DFT results

Within HSE06, Li on Zn's site next to interstitial F in InGaZnO4 (P2/m) (an ordered alloy) (remark: Li_Zn–F_i(+2) can rearrange into a lower defect; Li_Zn–F_i can rearrange into a lower defect; shallow levels aren't counted) is found to have a highest stable charge of 2 e. Within HSE06, Al vacancy in Cu2AlBSe4 (I-4) (remark: further charges may be stable) is found to have a transition level above valence band (-1/-2) of 0.94 eV, a transition level below conduction band (-1/-2) of 1.70 eV, a transition level above valence band (-2/-3) of 1.46 eV and a transition level below conduction band (-2/-3) of 1.17 eV.